Simulation summary

We ran MS-PBEl on YScV2O8 (I-4) (+0.75% biaxial strain in the (001) plane) and found that its energy relative to the unstrained cell is 0.885 meV/atom and its mean in-plane stress, positive in tension is 2.000 GPa.
We ran PBEsol on cubic AuNa₃Te₂ (I4₁32, no. 214) (+3.6% uniaxial deformation along [111], cell otherwise fixed) and found that its energy relative to the unstrained cell is 2.744 meV/atom and its uniaxial stress, positive in tension is 0.937 GPa.